At the r2SCAN with HSE06 band edges level, a La$_\text{Ba}$ center in BaGeSi$_3$O$_9$ in P$\bar{6}$c2, No. 188 (remark: further charges may be stable) shows a (+/-) transition level above the valence band of 4.94 eV and a (+/-) transition level below the conduction band of 1.06 eV.

At the r2SCAN shifted to the HSE06 gap level, KCdBe$_2$F$_8$ in C2/m, No. 12 shows a calculated blueshift of the absorption onset from the bandgap of 0.17 eV, an absorption coefficient at 589 nm from direct transitions of 0.00 per μm and a η$_{max}$ of an ideal 0.5 μm thick solar cell (direct transitions only) of 5.8 %.

According to DFT (r2SCAN), BaPtCuSb$_2$ in P4/nmm, No. 129 has a Bader volume averaged over Ba sites of 25.7 Å^3, a Bader volume averaged over Pt sites of 25.6 Å^3, a Bader volume averaged over Cu sites of 17.1 Å^3 and a Bader volume averaged over Sb sites of 26.0 Å^3.

At the DFT (r2SCAN) level, wurtzite CuH shows an E$_{hull}$ of 116 meV atom⁻¹, a cohesive energy per atom of 3.00 eV per atom and a density of 6.81 g/cm^3. In the lab, it shows a density of 6.39 g/cm³ (wurtzite).

According to GW (G0W0@r2SCAN), TbCuW$_2$O$_8$ in P$\bar{1}$, No. 2 (remark: 4f levels left out) has a QP weight at the VBM of 0.63 and a quasiparticle residue at the bottom of the conduction band of 0.77.

At the r2SCAN with HSE06 band edges level, Be on B's site in Y(BH4)3 in Fm-3c (in equilibrium with the phases into which the crystal would decompose) shows a defect formation energy at the valence band maximum (q = +1) of -1.74 eV, a defect formation energy at the valence band maximum (q = 0) of 2.90 eV and a defect formation energy at the valence band maximum (q = -1) of 6.06 eV.

At the r2SCAN with HSE06 band edges level, the O-terminated diamond(110)/VNi$_2$ interface (remark: this method failed its lab check) shows a Schottky barrier height for electrons of 3.02 eV and a Schottky barrier height for holes of 2.28 eV.

According to DFT (r2SCAN), Hf$_3$NiGa$_2$Al$_3$ in P$\bar{6}$2m, No. 189 has an optical absorption per unit volume of a small spherical particle in water between 400 and 700 nm of 11 μm²/μm³ and an optical absorption per unit volume of a small spherical particle in water between 700 and 1350 nm of 4.6 μm²/μm³.